Simulation summary

Nb3TeCl7 (space group P-3m1); r2SCAN+rVV10; unit cell volume: 520.3 Å³; number of atoms in the cell: 22
trigonal Hg$_2$SeTe (space group P3m1); SevenNet-0 (machine-learned potential); unit cell volume: 136.0 Å³; number of formula units Z: 1; volume per atom: 33.99 Å³